Simulation summary

Compound	Space group	Case	Theory	Remark	Result
orthorhombic yttrium tungstate	-	substitutional fluorine on the oxygen site, site 8d at 0.24 0.18 0.48	HSE	-	charge-state transition level (+1/0) referenced to the VBM 4.23 eV; charge-state transition level (+1/0) under the CBM 1.93 eV; charge-state transition level (0/-1) referenced to the VBM 5.40 eV; charge-state transition level (0/-1) under the CBM 0.75 eV
Cr1 La1 Mn1 O8 Sr3	Amm2, no. 38	-	r²SCAN+U	-	square root of the a-axis mean-square displacement of O at 298 K 0.082 Å; rms displacement of O along the b axis at 298 K 0.083 Å; rms displacement of O along c at 298 K 0.080 Å
Cs2 H1 I1 Se1	P2₁/m, no. 11	-	DFT-LDA	doubtful	hole conductivity effective mass (directional harmonic mean) 1.573 mₑ
CdCON₂H₄Cl₂	P1̄, no. 2	substitutional europium on the cadmium site	r²SCAN+rVV10 with HSE06 band edges	-	no-phonon line energy for electron trapping by the defect in charge state +1 3.18 eV; relaxation energy E_rel (electron capture, initial charge +1) 0.61 eV; average vibrational quantum for electron capture by a centre of charge +1 58 meV; lower-bound estimate of the Huang–Rhys parameter S for electron trapping in charge state +1 10.4; classical barrier for nonradiative electron capture in the +1 charge state 2.72 eV; Eem (radiative e⁻ capture, initial charge +1) 2.57 eV